## In3Te2Se in I4/mmm
r2SCAN+rVV10 results
volume of the unit cell: 337.2 Å³
number of atoms in the cell: 12

## Pd₃SnO₈ in P2₁/c
DFT (r2SCAN) results
unit cell volume (Z = 4): 521.3 Å³

## B₂SbP in Pmc2₁
DFT (r2SCAN) results
unit cell volume: 116.8 Å³
number of atoms in the cell: 8
volume per atom: 14.60 Å³

## AuCuGa₂Se₄ in I4̄2m
DFT-PBEsol results
unit cell volume (Z = 2): 364.9 Å³

## MgLaNi₂P₂ in P3̄m1
DFT-PBEsol results
unit-cell volume (6 atoms): 93.48 Å³
volume per atom: 15.58 Å³

## NbPd₅Si in Cmmm
DFT-PBEsol results
unit cell volume (14 atoms): 210.1 Å³

## Y2CS in P63/mmc
hybrid DFT (HSE06) results
cell volume V: 152.6 Å³
number of atoms in the cell: 8

## MgTeO₄ in P2/c
r2SCAN+rVV10 results
conventional cell volume: 130.8 Å³
number of formula units Z: 2